Calculated properties

| Crystal | Symmetry | Method | Remark | Result |
|---|---|---|---|---|
| Ba3Nb4O12 (barium niobium oxide) | Im-3m, No. 229 | hybrid DFT (HSE06) | - | volume of the conventional unit cell (38 atoms) 524.4 Å³ |
| Fe-Co-Ni compound Fe8CoNi3 | P-3m1, No. 164 | DFT (PBEsol) | - | volume of the conventional unit cell (12 atoms) 130.1 Å³ |
| α-CsHF2 | I4/mcm, No. 140 | DFT (r2SCAN) | - | volume of the conventional unit cell (Z = 4) 290.9 Å³; volume per atom 18.18 Å³ |
| AlInGa2As3Sb | Amm2, No. 38 | r2SCAN+SOC | - | volume of the conventional unit cell 411.7 Å³; number of formula units Z 2 |
| Ni-Sn compound Ni2Sn3 | P-3m1, No. 164 | PET-OMat-S (machine-learned potential) | - | volume of the conventional unit cell (5 atoms) 97.26 Å³ |
| Tl2CdPbS4 (thallium cadmium lead sulfide) | I-42m, No. 121 | DFT (r2SCAN) | - | volume of the conventional unit cell (Z = 2) 424.2 Å³; volume per atom 26.52 Å³ |
| CmCO | C2/m, No. 12 | DFT (r2SCAN) | - | volume of the conventional unit cell 184.8 Å³; number of atoms in the cell 12 |
| AgCu8 | I4/mmm | BEEF-vdW | - | volume of the conventional unit cell (Z = 2) 234.4 Å³; volume per atom 13.02 Å³ |
| Ti-Mo-Ru compound Ti3MoRu2 | P4/mmm, No. 123 | hybrid DFT (HSE06) | - | volume of the conventional unit cell 88.00 Å³; number of atoms in the cell 6 |
| BaPd2Ge (barium palladium germanide) | P63/mmc, No. 194 | DFT (r2SCAN) | - | volume of the conventional unit cell (8 atoms) 188.3 Å³ |
| MgTl2Te4 (magnesium thallium telluride) | R-3m, No. 166 | HSE06+D3(BJ) | - | volume of the conventional unit cell (hexagonal axes, 21 atoms) 693.8 Å³; volume per atom 33.04 Å³ |
| Ta | Fm-3m | DFT (PBE) | - | volume of the conventional unit cell 75.10 Å³; number of atoms in the cell 4; volume per atom 18.78 Å³ |
| Mo3N (molybdenum nitride) | P-6m2, No. 187 | rMS-RPBEl | - | volume of the conventional unit cell 52.12 Å³; number of formula units Z 1 |
| MgZn3Cd6S2Te8 | P1, No. 1 | DFT (PBEsol) | doubtful: it relaxed to a cell whose proportions differ from the given one's by over 8% | volume of the conventional unit cell (20 atoms) 599.0 Å³ |
| Cu3Nb7O19 (copper niobium oxide) | P21, No. 4 | r2SCAN+U | - | volume of the conventional unit cell (58 atoms) 689.0 Å³ |
| C22F14 | C2/m, No. 12 | HSE06+D3 | - | volume of the conventional unit cell (Z = 2) 912.9 Å³ |
| Cu-Au-Ga compound Cu2AuGa | P4/nmm, No. 129 | DFT (r2SCAN) | - | volume of the conventional unit cell (8 atoms) 110.2 Å³; volume per atom 13.77 Å³ |
| Co-Ni compound Co3Ni8 | C2/m, No. 12 | DFT (PBEsol) | - | volume of the conventional unit cell 228.6 Å³; number of atoms in the cell 22 |
| CdHgS2 | R3m | Stillinger-Weber (force field) | - | volume of the conventional unit cell (hexagonal axes) 299.8 Å³; number of formula units Z 3; volume per atom 24.98 Å³ |
| HfZr5P6 (hafnium zirconium phosphide) | C2/m, No. 12 | DFT (r2SCAN) | - | volume of the conventional unit cell 441.6 Å³; number of formula units Z 2; volume per atom 18.40 Å³ |
| Fe2NiB3 (iron nickel boride) | R32, No. 155 | HISS | doubtful: a missing or small moment may come from starting with too little spin, or none | volume of the conventional unit cell (hexagonal axes, Z = 3) 142.7 Å³ |
| CsGeSbCl6 | P312, No. 149 | DFT (r2SCAN) | - | volume of the conventional unit cell (9 atoms) 324.5 Å³; volume per atom 36.06 Å³ |
| Sr2CuO2Cl2 | I4/mmm, No. 139 | DFT (r2SCAN) | - | volume of the conventional unit cell 247.5 Å³; number of atoms in the cell 14; volume per atom 17.68 Å³ |
| TaNbO4 (tantalum niobium oxide) | Cmmm, No. 65 | DFT (LDA) | - | volume of the conventional unit cell 139.6 Å³; number of formula units Z 2; volume per atom 11.63 Å³ |
| Na2O (sodium oxide) | P42/mnm, No. 136 | MACE-MPA-0 (machine-learned potential) | - | volume of the conventional unit cell 102.3 Å³; number of atoms in the cell 6 |
| Zr2Ga | I4/mcm | r2SCAN-L | - | volume of the conventional unit cell (Z = 4) 244.4 Å³ |
| CaY3Si8 (calcium yttrium silicide) | P-4m2, No. 115 | DFT (r2SCAN) | - | volume of the conventional unit cell (Z = 1) 235.9 Å³ |
| Pb3SnZnTe5 (lead tin zinc telluride) | R3m, No. 160 | PET-OMat-S (machine-learned potential) | - | volume of the conventional unit cell (hexagonal axes, Z = 3) 996.5 Å³ |
| CaCu6Ge2 (calcium copper germanide) | P4/mmm, No. 123 | DFT (PBEsol) | - | volume of the conventional unit cell (Z = 1) 130.3 Å³; volume per atom 14.47 Å³ |
| CdHgZn2S4 (cadmium mercury zinc sulfide) | Cm, No. 8 | DFT (PBEsol) | - | volume of the conventional unit cell 352.9 Å³; number of atoms in the cell 16; volume per atom 22.06 Å³ |
| Mg4In8SbAs3 | Cm, No. 8 | WC | - | volume of the conventional unit cell (32 atoms) 806.5 Å³; volume per atom 25.20 Å³ |
| Mg3Y3ZnSi2 (magnesium yttrium zinc silicide) | P-62m, No. 189 | DFT (PBEsol) | - | volume of the conventional unit cell 188.7 Å³; number of formula units Z 1 |